DFT results

[r2SCAN+rVV10] BaGdCl5 in C2/c: rms atomic displacement of barium per Cartesian direction at 0 K = 0.043 Å, rms atomic displacement of gadolinium per Cartesian direction at 0 K = 0.036 Å, rms atomic displacement of chlorine per Cartesian direction at 0 K = 0.058 Å
[r²SCAN] CaFeOSe in Pnma: rms atomic displacement of calcium per Cartesian direction at 0 K = 0.051 Å, rms atomic displacement of iron per Cartesian direction at 0 K = 0.049 Å, rms atomic displacement of oxygen per Cartesian direction at 0 K = 0.058 Å, rms atomic displacement of selenium per Cartesian direction at 0 K = 0.044 Å
[r2SCAN+U] Ti2VO6 in Pnnm: rms atomic displacement of titanium per Cartesian direction at 0 K = 0.041 Å, rms atomic displacement of vanadium per Cartesian direction at 0 K = 0.042 Å, rms atomic displacement of oxygen per Cartesian direction at 0 K = 0.053 Å
[r2SCAN+U] betaII-dilithium manganese silicate: rms atomic displacement of lithium per Cartesian direction at 0 K = 0.078 Å, rms atomic displacement of manganese per Cartesian direction at 0 K = 0.046 Å, rms atomic displacement of silicon per Cartesian direction at 0 K = 0.042 Å, rms atomic displacement of oxygen per Cartesian direction at 0 K = 0.056 Å
[r²SCAN] alpha-phosphorus(V) nitride in C2/c: rms atomic displacement of phosphorus per Cartesian direction at 0 K = 0.037 Å, rms atomic displacement of nitrogen per Cartesian direction at 0 K = 0.057 Å
[r²SCAN] YHfSbO6 in P-31c: rms atomic displacement of yttrium per Cartesian direction at 0 K = 0.036 Å, rms atomic displacement of hafnium per Cartesian direction at 0 K = 0.029 Å, rms atomic displacement of antimony per Cartesian direction at 0 K = 0.029 Å, rms atomic displacement of oxygen per Cartesian direction at 0 K = 0.054 Å
[r2SCAN+rVV10] Ba2CuAsO in P21/m: rms atomic displacement of barium per Cartesian direction at 0 K = 0.039 Å, rms atomic displacement of copper per Cartesian direction at 0 K = 0.047 Å, rms atomic displacement of arsenic per Cartesian direction at 0 K = 0.044 Å, rms atomic displacement of oxygen per Cartesian direction at 0 K = 0.069 Å
[r²SCAN] λ-praseodymium orthoborate: rms atomic displacement of praseodymium per Cartesian direction at 0 K = 0.032 Å, rms atomic displacement of boron per Cartesian direction at 0 K = 0.052 Å, rms atomic displacement of oxygen per Cartesian direction at 0 K = 0.058 Å